When B1 VC is calculated with LDA, the unit cell volume (Z = 4) is 68.34 Å³ and the volume per atom is 8.543 Å³. When Ga3RbO5 (Pna21) is calculated with r2SCAN, the unit cell volume is 532.4 Å³ and the number of atoms in the cell is 36.